First-principles data

* Sb2S2Te, 2D slab, bilayer, parallel stacking, S over Sb: rev-vdW-DF2 bilayer E_bind per unit area 0.287 J/m^2
* PbAt2, 2D slab, bilayer, parallel stacking, At over Pb: r2SCAN+rVV10 bilayer E_bind per unit area 0.201 J/m^2
* SrH2S2, 2D slab, double layer, interlayer rotation 180°, H at the S top site: LDA bilayer E_bind per unit area 0.180 J/m^2
* Po3Bi2, 2D slab, 2L, θ = 180°, Po atop Po: r2SCAN+D3(BJ) bilayer E_bind per unit area 0.224 J/m^2